Calculated properties

Ca2 Ni15 Zn2 (R-3m)
functional: r2SCAN
total spin moment: 7.08 μB per formula unit

Pd1 Sb1 Sr1 (P-6m2)
functional: r2SCAN
total spin moment: 0.00 μB per formula unit